Calculated properties

According to optPBE-vdW, Y₂Ru₄BCP₂ (space group C2/m) has a volume of the conventional unit cell (Z = 2) of 302.2 Å³.
According to r²SCAN+rVV10, RbEuS₂ (space group R3̄m) has a volume of the conventional unit cell (hexagonal axes, Z = 3) of 341.9 Å³.
According to MACE-MPA-0 (machine-learned potential), SrHfS3 (space group Pm-3m) has a volume of the conventional unit cell (Z = 1) of 122.4 Å³.
According to r²SCAN+U, CuZnV₂O₆ (space group C2) has a volume of the conventional unit cell of 860.0 Å³ and a number of formula units Z of 8.
At the DFT-PBEsol level, MgFeO₂ (space group I4₁/amd) shows a volume of the conventional unit cell of 151.0 Å³ and a number of atoms in the cell of 16.
According to DFT (r2SCAN), SrLa₄Si₃O₁₃ (space group P6₃) has a volume of the conventional unit cell (42 atoms) of 591.4 Å³ and a volume per atom of 14.08 Å³.
At the r²SCAN+SOC level, Li₂Al₂SiS₆ (space group Cc) shows a volume of the conventional unit cell of 908.3 Å³, a number of atoms in the cell of 44 and a volume per atom of 20.64 Å³.
According to PW91, CsCl-type InRh has a volume of the conventional unit cell (Z = 1) of 33.81 Å³ and a volume per atom of 16.91 Å³.
At the DFT (r2SCAN) level, Hf₂Ti₂Pd (space group I4/mmm) shows a volume of the conventional unit cell of 185.5 Å³, a number of atoms in the cell of 10 and a volume per atom of 18.55 Å³.
At the DFT-PBEsol level, RbY₂CuS₄ (space group Cmcm) shows a volume of the conventional unit cell (32 atoms) of 721.3 Å³.
At the DFT (r2SCAN) level, LaRh₂P (space group Cmcm) shows a volume of the conventional unit cell of 292.8 Å³ and a number of formula units Z of 4.
At the r²SCAN+rVV10 level, TlLaTeSe (space group R3m) shows a volume of the conventional unit cell (hexagonal axes, Z = 3) of 413.0 Å³.
At the DFT-PBEsol level, antiperovskite Cr₃GaN shows a volume of the conventional unit cell (5 atoms) of 53.95 Å³.
According to DFT (r2SCAN), PtPb2 (space group I4/mcm) has a volume of the conventional unit cell (12 atoms) of 286.3 Å³.
According to DFT (r2SCAN), Ti₃Mo (space group Fm3̄m) has a volume of the conventional unit cell of 264.5 Å³ and a number of formula units Z of 4.
According to r²SCAN+rVV10, W₂O₃I₂Br₂ (space group P1) has a volume of the conventional unit cell of 441.4 Å³, a number of atoms in the cell of 18 and a volume per atom of 24.52 Å³.
According to PET-OMat-S (machine-learned potential), CaPtGa (space group Pnma) has a volume of the conventional unit cell (12 atoms) of 244.8 Å³.
At the DFT-PBEsol level, beta-yttrium trialuminide shows a volume of the conventional unit cell (hexagonal axes) of 683.3 Å³ and a number of formula units Z of 9.
According to hybrid DFT (HSE06), Mg₂Ta₂Ti (space group I4/mmm) has a volume of the conventional unit cell (10 atoms) of 189.2 Å³.
According to DFT-PBEsol, In₂Ga₃Sb₃N₈ (space group Pm) has a volume of the conventional unit cell of 237.3 Å³ and a number of formula units Z of 1.
According to DFT (r2SCAN), Sc3Co8Ga (space group R3m) has a volume of the conventional unit cell (hexagonal axes, Z = 3) of 482.0 Å³.
According to r²SCAN+U, CrAm2O4 (space group I4/mmm) has a volume of the conventional unit cell of 181.0 Å³, a number of atoms in the cell of 14 and a volume per atom of 12.93 Å³.
According to r²SCAN+rVV10, cubic europium(II) chloride has a volume of the conventional unit cell (Z = 4) of 327.6 Å³.
At the rVV10 level, TiSTe (space group P63mc) shows a volume of the conventional unit cell of 144.2 Å³ and a number of atoms in the cell of 6.
At the PBE+D3 level, chalcopyrite MgSiP2 (space group I-42d) shows a volume of the conventional unit cell (16 atoms) of 336.4 Å³.
According to DFT (r2SCAN), CsRbLaPd5As2 (space group Cmcm) has a volume of the conventional unit cell (Z = 4) of 968.4 Å³.
According to PET-MAD-S 1.6 (machine-learned potential), In₂SeS (space group Pmn2₁) has a volume of the conventional unit cell of 209.2 Å³, a number of formula units Z of 2 and a volume per atom of 26.16 Å³.
At the DFT (LDA) level, Hf2S3Se (space group Pm) shows a volume of the conventional unit cell of 128.0 Å³, a number of formula units Z of 1 and a volume per atom of 21.34 Å³.
According to HSEsol, CsRb₅Te₃ (space group P3m1) has a volume of the conventional unit cell (Z = 1) of 461.3 Å³ and a volume per atom of 51.26 Å³.
At the hybrid DFT (HSE06) level, InNiSb (space group F4̄3m) shows a volume of the conventional unit cell of 238.4 Å³ and a number of atoms in the cell of 12.
At the DFT (r2SCAN) level, Co2Sc2O7 (space group Fd-3m) shows a volume of the conventional unit cell (Z = 8) of 849.2 Å³.
At the mBEEF level, Ta4SnC2S (space group P-6m2) shows a volume of the conventional unit cell (8 atoms) of 114.7 Å³.